crystal; space group; theory; conventional cell volume (hexagonal axes) [Å³]; number of atoms in the cell
MgGa2As2; R-3m; MACE-MPA-0 (machine-learned potential); 325.7; 15